non-crystalline Al0.39Hf0.37Mg0.24O1.57 by r2SCAN+rVV10 (remark: a learned potential made the glass; this method failed its lab check; its conductivities tend to be low) → Allen-Feldman thermal conductivity at 300 K 0.969 W/(m K), thermal diffusivity at 300 K 0.374 mm²/s
non-crystalline Se0.29Te0.27S0.26Ge0.18 by r2SCAN+rVV10 (remark: a learned potential made the glass; this method failed its lab check; its conductivities tend to be low) → Allen-Feldman thermal conductivity at 300 K 0.136 W/(m K), thermal diffusivity at 300 K 0.109 mm²/s
non-crystalline In0.95Al0.05Ox by r2SCAN+rVV10 (remark: a learned potential made the glass; this method failed its lab check; its conductivities tend to be low) → Allen-Feldman thermal conductivity at 300 K 0.783 W/(m K), thermal diffusivity at 300 K 0.317 mm²/s
amorphous Al53Ge36Sr11 oxide by r2SCAN+rVV10 (remark: a learned potential made the glass; this method failed its lab check; its conductivities tend to be low) → Allen-Feldman thermal conductivity at 300 K 0.860 W/(m K), thermal diffusivity at 300 K 0.379 mm²/s
amorphous Ti57Ta23Pb12Si8 oxide by r2SCAN+rVV10 (remark: a learned potential made the glass; this method failed its lab check; its conductivities tend to be low) → Allen-Feldman thermal conductivity at 300 K 0.847 W/(m K), thermal diffusivity at 300 K 0.354 mm²/s
non-crystalline hafnium lanthanum silicon oxynitride (La/(Hf+La+Si) = 0.23, Si/(Hf+La+Si) = 0.07, N/(N+O) = 0.43) by r2SCAN+rVV10 (remark: a learned potential made the glass; this method failed its lab check; its conductivities tend to be low) → Allen-Feldman thermal conductivity at 300 K 0.726 W/(m K), thermal diffusivity at 300 K 0.319 mm²/s
non-crystalline Ta0.63Si0.24La0.13O2.25 by r2SCAN+rVV10 (remark: a learned potential made the glass; this method failed its lab check; its conductivities tend to be low) → Allen-Feldman thermal conductivity at 300 K 0.632 W/(m K), thermal diffusivity at 300 K 0.298 mm²/s
non-crystalline Ge0.49Se0.22Te0.22Sb0.07 by r2SCAN+rVV10 (remark: a learned potential made the glass; this method failed its lab check; its conductivities tend to be low) → Allen-Feldman thermal conductivity at 300 K 0.179 W/(m K), thermal diffusivity at 300 K 0.128 mm²/s
non-crystalline Si-C (28 at.% C, balance Si, 2.301 g/cm3) by r2SCAN+rVV10 (remark: a learned potential made the glass; this method failed its lab check; its conductivities tend to be low) → Allen-Feldman thermal conductivity at 300 K 0.735 W/(m K), thermal diffusivity at 300 K 0.423 mm²/s
non-crystalline Ta0.53La0.21Si0.18Ti0.08O2.16 by r2SCAN+rVV10 (remark: a learned potential made the glass; this method failed its lab check; its conductivities tend to be low) → Allen-Feldman thermal conductivity at 300 K 0.633 W/(m K), thermal diffusivity at 300 K 0.298 mm²/s
non-crystalline Ge0.48Te0.37S0.15 by r2SCAN+rVV10 (remark: a learned potential made the glass; this method failed its lab check; its conductivities tend to be low) → Allen-Feldman thermal conductivity at 300 K 0.179 W/(m K), thermal diffusivity at 300 K 0.128 mm²/s
non-crystalline Al0.21Si0.1Te0.69O1.9 by r2SCAN+rVV10 (remark: a learned potential made the glass; this method failed its lab check; its conductivities tend to be low) → Allen-Feldman thermal conductivity at 300 K 0.545 W/(m K), thermal diffusivity at 300 K 0.269 mm²/s